DFT results

Task: estimate the r2SCAN meta-GGA result for VIrBe4 [P63mc].
Answer: volume of the unit cell (Z = 2) 115.0 Å³

Task: estimate the r2SCAN+rVV10 result for TlCuHfSe3 [#62].
Answer: volume of the unit cell 579.6 Å³ and number of atoms in the cell 24